CsAuS (space group Cmcm, #63) / r²SCAN+rVV10 / electrons per atom (filled shells, Cs 5p): 6.0 / band centre from the valence band top (filled shells, Cs 5p): -8.61 eV / electrons per atom (filled shells, Au 5d): 9.6 / band centre from the valence band top (filled shells, Au 5d): -3.49 eV / electrons per atom (filled shells, S 3p): 5.0 / band centre from the valence band top (filled shells, S 3p): -2.63 eV
AgTiF5 (space group Immm, #71), conduction-band electrons / HSE06 with spin–orbit coupling / Seebeck coefficient at 900 K (doping 1e+18 per cm³): -833 μV/K / Seebeck coefficient at 900 K (doping 1e+19 per cm³): -634 μV/K / Seebeck coefficient at 900 K (doping 1e+20 per cm³): -436 μV/K / Seebeck coefficient at 900 K (doping 1e+21 per cm³): -242 μV/K